First-principles data

| Crystal | Space group | Method | Result |
|---|---|---|---|
| rhombohedral CuPt₃Ca₂ | R3̄m, no. 166 | HSE06 | unit-cell volume (hexagonal axes) 328.1 Å³; number of formula units Z 3 |
| hexagonal close-packed Sn | - | SCAN | unit-cell volume (2 atoms) 53.69 Å³ |
| orthorhombic CaSr₂BaO₄ | Cmmm, no. 65 | r2SCAN | unit-cell volume 275.9 Å³; number of formula units Z 2 |
| trigonal W₂InScO₈ | P3̄m1, no. 164 | HSE06 | unit-cell volume (12 atoms) 223.9 Å³ |
| Ca5VO6 | C2/m | r2SCAN | unit-cell volume (24 atoms) 311.3 Å³ |
| rhombohedral GaScTe₂ | R3̄m, no. 166 | r²SCAN+rVV10 | unit-cell volume (hexagonal axes) 331.4 Å³; number of formula units Z 3 |
| orthorhombic Al₂VLa | Cmcm, no. 63 | r2SCAN | unit-cell volume (Z = 4) 361.0 Å³ |
| Zr5Sb3 | P63/mcm | r2SCAN | unit-cell volume 361.8 Å³; number of atoms in the cell 16; volume per atom 22.61 Å³ |
| hexagonal Sr₂BrCl₂I | P6̄m2, no. 187 | LDA | unit-cell volume (6 atoms) 245.9 Å³; volume per atom 40.99 Å³ |
| orthorhombic BiIrTe | Pmn2₁, no. 31 | r2SCAN | unit-cell volume 147.8 Å³; number of atoms in the cell 6 |
| 2H-GaCuO₂ | - | r2SCAN | unit-cell volume (8 atoms) 87.76 Å³; volume per atom 10.97 Å³ |
| rhombohedral ZnHgTe₂ | R3m, no. 160 | PBE | unit-cell volume (hexagonal axes) 402.2 Å³; number of formula units Z 3 |
| rock-salt KBr | Fm-3m | vdW-DF3-opt2 | unit-cell volume 279.0 Å³; number of formula units Z 4; volume per atom 34.87 Å³ |
| Zr4NiCu | P4/mcc | PBEsol | unit-cell volume (12 atoms) 216.2 Å³; volume per atom 18.02 Å³ |
| monoclinic Nb₃TaGa₄O₁₆ | C2, no. 5 | PBEsol | unit-cell volume 509.2 Å³; number of formula units Z 2 |
| Ti2Nb7Cu | R-3m | r2SCAN | unit-cell volume (hexagonal axes) 513.3 Å³; number of formula units Z 3 |
| orthorhombic Hg₂Cd₂SSe₂Te | Amm2, no. 38 | r2SCAN | unit-cell volume 476.5 Å³; number of formula units Z 2 |
| cubic Zn₃Sb₂P₄ | P4̄3m, no. 215 | PBE | unit-cell volume 218.1 Å³; number of formula units Z 1; volume per atom 24.23 Å³ |
| tetragonal WNbGe | P4/nmm, no. 129 | revTPSS | unit-cell volume 97.61 Å³; number of atoms in the cell 6 |
| Ta5WMo4 | P4/mmm | r²SCAN+D3(BJ) | unit-cell volume 164.5 Å³; number of formula units Z 1 |
| tetragonal ScSbS | P4/nmm, no. 129 | r2SCAN | unit-cell volume (Z = 2) 130.9 Å³; volume per atom 21.82 Å³ |
| orthorhombic BeB₂C₂ | Pmmn, no. 59 | HSE06 | unit-cell volume 154.4 Å³; number of formula units Z 4 |
| ScZrNi4Ga2 | P-6m2 | r2SCAN | unit-cell volume 114.5 Å³; number of formula units Z 1 |
| tetragonal PtNiFe₆ | P4/mmm, no. 123 | EAM (force field) | unit-cell volume 92.24 Å³; number of atoms in the cell 8 |